Computed values

We ran r2SCAN+rVV10 on C₁₁H₁₈N₄O₂S₂ [P-1] and found that its hole effective mass at 20° from [1−1−1] is 4.0 m_e, its hole effective mass at 17° from [111] is 4.3 m_e and its hole effective mass at 14° from [01−1] is 12 m_e.

When lithium plutonium oxide (Li₇PuO₆) [R3] is calculated with r2SCAN, the hole eff. mass (ab plane) is 23 m_e and the hole effective mass along [001] is 7.0 m_e.

We ran r2SCAN+rVV10 on a film of RbCl(100) (Fm-3m) on Si₂CN₄(100) (Aea2), lattice match 2 and found that its work of separation W_sep is 0.552 J m⁻², its minimum distance across the interface d_min is 2.20 Å and its interface dipole barrier is -1.95 eV.

We ran r2SCAN on cadmium plutonium oxide (Cd₃PuO₆) [R-3] and found that its mean atomic volume is 14 Å³ per atom.

When a Ba atom occupying a K lattice site (Ba_K) in KO₃P [P2₁/c] (reduced coordinates (0.31, 0.74, 0.9), position 4e) is calculated with HSE06, the trap level Et − Ev (+1/-1) is 5.48 eV and the trap depth Ec − Et (+1/-1) is 1.56 eV.

When C₃₀H₂₅BBr₃N₆Tl [R3] is calculated with r2SCAN+rVV10, the mean atomic volume is 11 Å³ per atom.

When iron gallium molybdenum oxide (FeGaMoO₆) [P-6m2] is calculated with r2SCAN+U, the crystal density is 4.41 g/cm³ and the energy relative to the most stable decomposition products is 109 meV per atom.

When Al₃As₂GaPSb [Pm] (-1% isotropic strain within the (001) plane) is calculated with PET-OMAD-S (machine-learned potential), the mean atomic volume is 23 Å³ per atom.